First-principles data

We ran DFT (r2SCAN) on ordered Zr0.5Ti0.5Rh (space group Cmcm) and found that its real part of the relative permittivity at 633 nm is 3.9 and its absorptive part ε_2 of the complex permittivity for 633 nm light is 23.
We ran DFT (r2SCAN) on ZrSn2O6 (space group Cmmm) (temperature: 300) and found that its κ_L along c at 300 K (r2SCAN-BTE) is 33.36 W/(m K).
When CaB2S4 (space group Cc) is calculated with DFT (r2SCAN), the bulk modulus B is 37 GPa.
When ordered Hf0.875Zr0.125O2 (space group P-42m) is calculated with DFT (r2SCAN), the modulus of rigidity (G) is 48 GPa and the Young modulus is 134 GPa.
We ran r2SCAN+rVV10 on FrCdP (space group P4/nmm) and found that its distance between the nearest cadmium and phosphorus atoms is 2.72 Å and its distance between the nearest francium and phosphorus atoms is 3.58 Å.
We ran hybrid DFT (HSE06) on Rb3Y2InO6 (space group C2/m) and found that its calculated energy gap is 4.56 eV.
We ran hybrid DFT (HSE06) on ZnSc2VO6 (space group P1) and found that its calculated lowest direct bandgap is 2.97 eV.
We ran r2SCAN with spin–orbit coupling on IrBi2 (space group P21/c) (remark: The undoped crystal's own electrons and holes change the coefficient by 10 μV/K or more up to 10²⁰ per cm³ at 300 K, up to 10²⁰ at 600 K and up to 10²¹ at 900 K, and the second set's often at heavier doping and lower temperature too. Those values, of which some even have their sign reversed, hang on the overlap, and on giving electrons and holes the same relaxation time. HSE06 gives these bands a gap of 0.07 eV) and found that its undoped σ/τ along the least conducting axis at 300 K is 1.6 ×10¹⁸ per Ω m s, its undoped σ/τ along the least conducting axis at 600 K is 3.3 ×10¹⁸ per Ω m s and its undoped σ/τ along the least conducting axis at 900 K is 6.7 ×10¹⁸ per Ω m s.
We ran DFT (r2SCAN) on Zn5Al (space group Amm2) and found that its maximum ρλ over the transport axes is 12.7 ×10⁻¹⁶ Ω m².
We ran r2SCAN+rVV10 with HSE06 band edges on antisite nitrogen on the oxygen sublattice in Zn(NH3)CO3 (space group Pna2_1) (site 4a: 0.01 0.11 0.72) and found that its ZPL energy for hole capture by the -1 charge state is 2.91 eV, its relaxation energy for hole capture in charge state -1 is 1.32 eV, its ⟨ħω⟩ (h⁺ capture, initial q = -1) is 66 meV, its classical energy barrier for hole capture by multiphonon emission at charge -1 is 0.48 eV, its free-to-bound emission peak (radiative hole capture, initial q = -1) is 1.59 eV and its PL FWHM (300 K, hole capture, initial charge -1) is 0.75 eV.
When CaScPt (space group Pnma) is calculated with DFT (r2SCAN), the calculated SOC-corrected band gap is 0.00 eV.
When vanadium at the tin position in stannite Ag2CdSnS4 is calculated with hybrid DFT (HSE06), the (+/0) donor level above the valence band is 0.14 eV, the (+/0) donor level below the conduction band is 1.17 eV, the (0/−) acceptor level above the valence band is 0.91 eV and the (0/−) acceptor level below the conduction band is 0.40 eV.
When ScCrC2 (space group P6_3/mmc) is calculated with DFT (r2SCAN), the bulk modulus B is 190 GPa.
When NaZnAsO4 (space group I-4) is calculated with DFT (r2SCAN), the CBM effective mass is 0.43 m_e.
When Cs3AuS2 (space group R-3c) is calculated with r2SCAN+rVV10 shifted to the HSE06 gap, the long-wavelength refractive index is 1.95, the ε_inf is 3.79, the index of refraction n for 589 nm light is 2.03, the Δn (long-wavelength limit) is 0.233, the birefringence at 589 nm is 0.285 and the ν_d is 15.
When Sc2CSe (space group R-3m) is calculated with DFT (r2SCAN), the main component V_zz of the EFG tensor at Sc is 0.65 ×10²¹ V/m², the scandium electric field gradient (EFG) asymmetry parameter is 0.00, the Sc quadrupolar coupling magnitude is 3.45 MHz, the highest zero-field quadrupole resonance frequency of the Sc nuclei is 0.739 MHz, the main component V_zz of the EFG tensor at C is 0.14 ×10²¹ V/m² and the carbon electric field gradient (EFG) asymmetry parameter is 0.00.
When Y5Al2Sb2 (space group Cmce) is calculated with r2SCAN+rVV10, the magnetization M is 0.10 μB per atom.
When electrons in SrCaSi (space group Pnma) is calculated with r2SCAN with spin–orbit coupling (remark: The undoped crystal's own electrons and holes change the coefficient by 10 μV/K or more up to 10¹⁹ per cm³ at 900 K, and the second set's often at heavier doping and lower temperature too. Those values hang on the gap, and on giving electrons and holes the same relaxation time. r2SCAN usually makes a gap too narrow), the thermoelectric power (TEP) at 300 K with doping of 1e+18 per cubic centimetre is -365 μV/K, the thermoelectric power (TEP) at 300 K with doping of 1e+19 per cubic centimetre is -178 μV/K, the thermoelectric power (TEP) at 300 K with doping of 1e+20 per cubic centimetre is -53 μV/K and the thermoelectric power (TEP) at 300 K with doping of 1e+21 per cubic centimetre is -43 μV/K.
We ran HSE06 with spin–orbit coupling on the interface of Al0.5Ga0.5As0.5Sb0.5 with InP grown on InP(001) and found that its conduction band step from Al0.5Ga0.5As0.5Sb0.5 to InP is -0.689 eV, its valence band step from InP to Al0.5Ga0.5As0.5Sb0.5 is 0.611 eV, its calculated energy gap of Al0.5Ga0.5As0.5Sb0.5 is 1.46 eV and its calculated energy gap of InP is 1.38 eV.
We ran r2SCAN with spin–orbit coupling on Cs2P3 (space group Fmmm) (remark: The undoped crystal's own electrons and holes change the coefficient by 10 μV/K or more up to 10¹⁸ per cm³ at 900 K, and the second set's often at heavier doping and lower temperature too. Those values hang on the gap, and on giving electrons and holes the same relaxation time. r2SCAN usually makes a gap too narrow. HSE06 gives these bands a gap of 1.37 eV) and found that its conductivity-to-relaxation-time ratio (undoped, a direction, 600 K) is 8.7e-05 ×10¹⁸ per Ω m s, its conductivity-to-relaxation-time ratio (undoped, a direction, 900 K) is 0.0058 ×10¹⁸ per Ω m s, its intrinsic σ/τ along b at 600 K is 0.00021 ×10¹⁸ per Ω m s, its intrinsic σ/τ along b at 900 K is 0.012 ×10¹⁸ per Ω m s, its intrinsic c-axis conductivity normalised by the relaxation time τ at 600 K is 0.00025 ×10¹⁸ per Ω m s and its intrinsic c-axis conductivity normalised by the relaxation time τ at 900 K is 0.013 ×10¹⁸ per Ω m s.
When Ni7Ge (space group Fm-3m) is calculated with hybrid DFT (HSE06) (remark: doubtful), the mean atomic volume is 11.2 Å³/atom.
We ran hybrid DFT (HSE06) on Fe13Ge3 (space group Pm-3m) (+1.5% uniaxial strain along [110], other dimensions held) and found that its magnetization M is 2.30 μB per atom.
We ran r2SCAN with HSE06 band edges on an interstitial hydrogen atom in Sr6Al7O16F (space group I-42d) and found that its (+/−) transition level above the valence band is 3.67 eV and its (+/−) transition level below the conduction band is 1.59 eV.
We ran DFT (r2SCAN) on a platinum-vacancy complex in diamond cubic elemental silicon and found that its binding energy E_b (Pt_Si^{-} + V_Si^{-} -> (Pt_Si-V_Si)^{2-}, > 0 is attractive) is 3.75 eV.
When SrSc4Pt5 (space group P4/mmm) is calculated with DFT (r2SCAN), the main component V_zz of the EFG tensor at Sr is -9.19 ×10²¹ V/m², the strontium electric field gradient (EFG) asymmetry parameter is 0.00, the Sr quadrupolar coupling magnitude is 67.8 MHz and the highest zero-field quadrupole resonance frequency of the Sr nuclei is 11.3 MHz.
When Co4RhPt3 (space group C2/m) is calculated with DFT (r2SCAN), the Co spin moment magnitude (with SOC) is 2.13 μ_B, the Rh spin moment magnitude (with SOC) is 0.66 μ_B and the total spin mag. moment incl. SO coupling is 9.70 μB per formula unit.
When Fm-3m NdSe(100) grown on F-43m AlSb(110) is calculated with r2SCAN+rVV10 (remark: this method failed a lab check: work of separation), the ideal work of separation is 1.02 J m-2.
We ran DFT (r2SCAN) on YSc2Cu4Si4 (space group Immm) and found that its 4d orbital population per Y atom (occupied states) is 2.4, its mean energy of the filled yttrium 4d states measured from the Fermi level is -2.70 eV, its 3d orbital population per Sc atom (occupied states) is 2.0, its mean energy of the filled scandium 3d states measured from the Fermi level is -2.33 eV, its 3d orbital population per Cu atom (occupied states) is 9.7 and its mean energy of the filled copper 3d states measured from the Fermi level is -3.71 eV.
When RuNi2Al3 (space group P-3m1) is calculated with rev-vdW-DF2 (remark: doubtful: it includes the strain energy of another functional's geometry), the formation energy per atom is -0.65 eV/atom.
When NaAgPbBr4 (space group Imma) is calculated with r2SCAN+rVV10, the 4d orbital population per Ag atom (occupied states) is 9.9, the VBM-referenced center of mass of the occupied Ag 4d partial DOS is -1.93 eV, the 6s orbital population per Pb atom (occupied states) is 2.0, the VBM-referenced center of mass of the occupied Pb 6s partial DOS is -6.61 eV, the 6p orbital population per Pb atom (occupied states) is 1.4 and the 4p orbital population per Br atom (occupied states) is 5.5.
When Ba2Zn3 (space group Immm) is calculated with DFT (r2SCAN), the ratio of absorption cross-section to particle volume for a small sphere suspended in water at wavelengths of 400 to 700 nm is 24 μm²/μm³ and the ratio of absorption cross-section to particle volume for a small sphere suspended in water at wavelengths of 700 to 1350 nm is 6.1 μm²/μm³.
We ran DFT (r2SCAN) on Zr4NO (space group I4_1md) (under uniaxial strain of -3% in the [001] direction) and found that its average Poisson strain is 0.665 %.